DFT results

Task: estimate the r²SCAN result for Zn₂CoLa₅ (space group Pbam).
Answer: 5d-projected electron count per La site in the occupied bands 2.5, DOS-weighted average of E − EF over occupied La 5d states -1.27 eV, 4f-projected electron count per La site in the occupied bands 0.2, DOS-weighted average of E − EF over occupied La 4f states -1.08 eV, 3d-projected electron count per Co site in the occupied bands 7.9 and DOS-weighted average of E − EF over occupied Co 3d states -1.79 eV

Task: estimate the r²SCAN result for GaZn₄Ag₃Ba₂ (space group P4̄m2).
Answer: 4s-projected electron count per Ga site in the occupied bands 1.7, DOS-weighted average of E − EF over occupied Ga 4s states -5.90 eV, 4p-projected electron count per Ga site in the occupied bands 3.2 and DOS-weighted average of E − EF over occupied Ga 4p states -2.21 eV

Q: What does r²SCAN+rVV10 give for Pb₂AgNaI₆ (space group R3)?
A: The 4d-projected electron count per Ag site in the occupied bands is 10, the barycentre of the filled part of the Ag 4d band referenced to the valence band edge Ev is -2.53 eV, the 6s-projected electron count per Pb site in the occupied bands is 2.0, the barycentre of the filled part of the Pb 6s band referenced to the valence band edge Ev is -7.12 eV, the 6p-projected electron count per Pb site in the occupied bands is 1.6 and the 5p-projected electron count per I site in the occupied bands is 5.4.

Task: estimate the r²SCAN result for InNi₉La₂ (space group Cmmm).
Answer: 5s-projected electron count per In site in the occupied bands 1.2, DOS-weighted average of E − EF over occupied In 5s states -6.64 eV, 5p-projected electron count per In site in the occupied bands 2.5 and DOS-weighted average of E − EF over occupied In 5p states -3.29 eV

Task: estimate the r²SCAN result for Ba8Sn2Ge (space group C2/m).
Answer: 4s-projected electron count per Ge site in the occupied bands 1.8, DOS-weighted average of E − EF over occupied Ge 4s states -7.50 eV, 4p-projected electron count per Ge site in the occupied bands 4.2 and DOS-weighted average of E − EF over occupied Ge 4p states -1.29 eV

Task: estimate the r²SCAN+rVV10 result for TaMn₂Te₃ (space group P2₁/m).
Answer: 3d-projected electron count per Mn site in the occupied bands 5.6, DOS-weighted average of E − EF over occupied Mn 3d states -3.14 eV, 5d-projected electron count per Ta site in the occupied bands 4.2, DOS-weighted average of E − EF over occupied Ta 5d states -2.71 eV, 5s-projected electron count per Te site in the occupied bands 1.8 and DOS-weighted average of E − EF over occupied Te 5s states -11.93 eV

Q: What does r²SCAN give for Mn2Ir5GaB2 (space group P4/mbm)?
A: The 4p-projected electron count per Ga site in the occupied bands is 2.4, the DOS-weighted average of E − EF over occupied Ga 4p states is -4.56 eV, the 2p-projected electron count per B site in the occupied bands is 2.6 and the DOS-weighted average of E − EF over occupied B 2p states is -5.52 eV.

Q: What does r²SCAN give for ZrUBaO₆ (space group P3̄1c)?
A: The 5p-projected electron count per Ba site in the occupied bands is 5.9, the barycentre of the filled part of the Ba 5p band referenced to the valence band edge Ev is -10.16 eV, the 6d-projected electron count per U site in the occupied bands is 1.7, the barycentre of the filled part of the U 6d band referenced to the valence band edge Ev is -3.00 eV, the 5f-projected electron count per U site in the occupied bands is 2.4 and the barycentre of the filled part of the U 5f band referenced to the valence band edge Ev is -1.59 eV.